First-principles data

| compound | space group | functional | result |
|---|---|---|---|
| BaZnO2 | P3_221, No. 154 | HSE06 hybrid DFT | volume of the unit cell 201.8 Å³; number of atoms in the cell 12 |
| Zr2AgAl | P4/mmm, No. 123 | r2SCAN+SOC | volume of the unit cell (4 atoms) 77.44 Å³; volume per atom 19.36 Å³ |